First-principles data

Formula & Symmetry & Theory & Result \\
\hline
LaGdCu2O2S2 & No. 99 & r2SCAN & conduction-band effective mass parallel to the ab plane 0.41 mₑ; m_e* along c 1.0 mₑ \\
Cs4HfS4 & No. 121 & r2SCAN+rVV10 & conduction-band effective mass parallel to the ab plane 1.2 mₑ; m_e* along c 0.64 mₑ \\
C9H13NOS2 & No. 11 & r2SCAN+rVV10 & electron m* (∥ a) 5.8 mₑ; electron effective mass along b 8.7 mₑ \\
C11H14BrNO3S & P-1 & r2SCAN+rVV10 & m_e* (28° from [110]) 4.3 mₑ; m_e* (8° from [1−10]) 7.0 mₑ; electron effective mass at 8° from the normal to the ab plane 21 mₑ \\